Within r²SCAN, Ag2AlBS4 in I-4 (remark: signs depend on the cell's orientation) is found to have an e14 component of the piezoelectric stress tensor of 0.38 C m⁻², an e15 component of the piezoelectric stress tensor of -0.08 C m⁻², an e31 component of the piezoelectric stress tensor of -0.14 C m⁻² and an e36 component of the piezoelectric stress tensor of 0.04 C m⁻².
Within r²SCAN, trilithium tantalate in Pmn21, no. 31 (remark: signs depend on the cell's orientation) is found to have an e15 component of the piezoelectric stress tensor of -0.15 C m⁻², an e24 component of the piezoelectric stress tensor of -0.16 C m⁻², an e31 component of the piezoelectric stress tensor of -0.30 C m⁻², an e32 component of the piezoelectric stress tensor of -0.25 C m⁻² and an e33 component of the piezoelectric stress tensor of 1.28 C m⁻².